DFT results

At the PET-MAD-S 1.6 (machine-learned potential) level, monoclinic SnSi5C6 (Pm) shows a unit cell volume (12 atoms) of 134.9 Å³. At the HSE06 hybrid DFT level, monoclinic LuS2 (C2/m) shows a unit cell volume of 261.4 Å³, a number of formula units Z of 4 and a volume per atom of 21.78 Å³.